Computed values

DFT (r2SCAN) gives La₂NS (No. 227) a volume of the conventional unit cell of 1400 Å³, a number of formula units Z of 16 and a volume per atom of 21.88 Å³.
r²SCAN+rVV10 predicts that ZrBr₂Cl₂ (No. 65) has a unit cell volume (10 atoms) of 288.4 Å³.
PBE+D3(BJ) gives W2MoS5Se (Cm) a cell volume of 319.3 Å³ and a number of formula units Z of 2.
PET-OMat-S (machine-learned potential) predicts that CdAuSn (No. 216) has a volume of the unit cell of 292.3 Å³ and a number of atoms in the cell of 12.
DFT (PBEsol) predicts that SrPbHfTiO6 (I-4) has a volume of the unit cell of 254.5 Å³ and a number of formula units Z of 2.
DFT (PBEsol) gives Mo4Pd5Pt3 (C2) a unit cell volume of 351.8 Å³, a number of formula units Z of 2 and a volume per atom of 14.66 Å³.
r²SCAN+rVV10 predicts that distorted antiperovskite Ca₃AsN has a cell volume V (Z = 4) of 420.4 Å³.
r²SCAN+rVV10 predicts that ThP₂S₆ (No. 84) has a volume of the unit cell (Z = 2) of 470.9 Å³.
SevenNet-l3i5 (machine-learned potential) predicts that HfSi₂GeO₈ (No. 35) has a conventional cell volume (Z = 2) of 229.3 Å³ and a volume per atom of 9.556 Å³.
PET-OMAD-S (machine-learned potential) gives Sr5Ga2 (C2/c) a cell volume of 1083 Å³ and a number of formula units Z of 4.
DFT (LDA) gives zinc-blende SiGe (F-43m) a cell volume V (8 atoms) of 166.1 Å³.
DFT (r2SCAN) gives KPd₂Ge₂ (No. 139) a cell volume of 205.2 Å³, a number of formula units Z of 2 and a volume per atom of 20.52 Å³.
r²SCAN+rVV10 predicts that Cs₄Ca₃InBr₁₂ (No. 229) has a volume of the conventional unit cell (Z = 2) of 1455 Å³.
PET-MAD-S 1.6 (machine-learned potential) predicts that GaInB₂N₄ (No. 123) has a volume of the unit cell (8 atoms) of 73.94 Å³.
DFT (r2SCAN) predicts that Sc₃Ru₂Ni (No. 123) has a volume of the unit cell of 96.40 Å³ and a number of formula units Z of 1.
spline MEAM (force field) predicts that hcp Ti has a volume of the unit cell (2 atoms) of 34.79 Å³.
DFT (PBEsol) predicts that PaB₁₂ (No. 225) has a conventional cell volume of 415.5 Å³, a number of atoms in the cell of 52 and a volume per atom of 7.990 Å³.
HSE06+D3 gives K₂LiCuTe₂ (No. 115) a cell volume (6 atoms) of 156.0 Å³ and a volume per atom of 26.00 Å³.
PBEsol0 predicts that ordered ZnSe₀.₅Te₀.₅ (No. 122) has a unit cell volume of 398.9 Å³ and a number of atoms in the cell of 16.
DFT (r2SCAN) gives InGa₂AlAs₂N₂ (No. 8) a cell volume V of 279.3 Å³, a number of formula units Z of 2 and a volume per atom of 17.45 Å³.
DFT (r2SCAN) predicts that Ag₃AsO₄ (No. 218) has a volume of the conventional unit cell of 231.4 Å³, a number of formula units Z of 2 and a volume per atom of 14.46 Å³.
DFT (r2SCAN) predicts that LaRu₂Zn₃ (No. 191) has a conventional cell volume of 102.7 Å³, a number of formula units Z of 1 and a volume per atom of 17.11 Å³.
DFT (r2SCAN) gives Ti₃FeCu (No. 69) a conventional cell volume of 598.3 Å³, a number of atoms in the cell of 40 and a volume per atom of 14.96 Å³.
PET-OMat-S (machine-learned potential) gives Li₂MgPbGe₂ (No. 160) a volume of the conventional unit cell (hexagonal axes) of 404.0 Å³ and a number of atoms in the cell of 18.